Within r2SCAN, the (101) facet of V7Mn6Fe2 (No. 139) is found to have a surface energy per unit area of 2.39 J m⁻².

The (010) facet of Y2MgHfO6 (No. 14) (terminated by half a layer of O over half a layer of O and YO) was studied in r2SCAN, where its shift of the outer O atoms toward the vacuum, relative to the slab midplane equals -0.16 angstrom.

BiAlTeO6 (No. 149) was studied in r2SCAN, where its modulus of rigidity equals 77.2 GPa, its Young's modulus (Y) equals 199 GPa, its ν equals 0.29, its mass density equals 6.81 g/cm3, its bulk modulus equals 152 GPa and its universal anisotropic index equals 0.67.

Au4Zn (No. 139) was studied in PBEsol, where its formation enthalpy equals -0.10 eV atom⁻¹.